Calculated properties

YBi15O24 (space group Pm) was studied in r²SCAN, where its total spin moment per formula unit equals 0.00 μB. Ga2I3 (space group P21/c) was studied in r²SCAN+rVV10, where its total spin moment equals 0.00 μB per formula unit.